Computed values

## amorphous Si<sub>0.89</sub>Al<sub>0.11</sub>O<sub>1.67</sub>N<sub>0.19</sub>
DFT (r2SCAN) results
remark: a learned potential made the glass
static dielectric constant: 4.727

## amorphous Se<sub>46</sub>Sb<sub>34</sub>As<sub>20</sub>
DFT (r2SCAN) results
remark: a learned potential made the glass
static dielectric constant: 25.826

## amorphous TiO<sub>2</sub>-BaO-Nb<sub>2</sub>O<sub>5</sub> (36.7 mol% BaO and 18.3 mol% Nb<sub>2</sub>O<sub>5</sub>, balance TiO<sub>2</sub>)
DFT (r2SCAN) results
remark: a learned potential made the glass
static dielectric constant: 17.896

## amorphous H37Si37N26 at 2.243 g/cm³
DFT (r2SCAN) results
remark: a learned potential made the glass
static dielectric constant: 7.007